Formula	Symmetry	Functional	Result
PbSnO2	R3m	DFT-PBEsol	cell volume (hexagonal axes) 216.4 Å³; number of atoms in the cell 12
LiAl(CN2)2	Pnnm	r2SCAN+D4	cell volume (16 atoms) 155.2 Å³
K2PtI4Cl2	C2/m	r2SCAN+rVV10	cell volume (Z = 2) 600.1 Å³
Cd3SSeTe	P3m1	SCAN	cell volume (Z = 1) 176.3 Å³